formula & symmetry & method & result & experiment \\
\hline
α-MoSi2 & I4/mmm & DFT-r2SCAN & a-axis resistivity at 300 K 17 uOhm cm; ρ (I ∥ c) at 300 K 12 uOhm cm & resistivity 21.6 μΩ cm (293 K), resistivity 12.6 μΩ cm (tetragonal, MoSi2 type, single crystal, along c, 298 K) \\
TiNb2B2 & P4/mbm & DFT-r2SCAN & a-axis resistivity at 300 K 22 uOhm cm; ρ (I ∥ c) at 300 K 21 uOhm cm & - \\
tetragonal hafnium(II) hydride & - & DFT-r2SCAN & a-axis resistivity at 300 K 14 uOhm cm; ρ (I ∥ c) at 300 K 14 uOhm cm & - \\
MnAl2 & Cmcm & DFT-PBEsol & a-axis resistivity at 300 K 33 uOhm cm; 300 K resistivity in the b direction 150 uOhm cm; ρ (I ∥ c) at 300 K 33 uOhm cm & - \\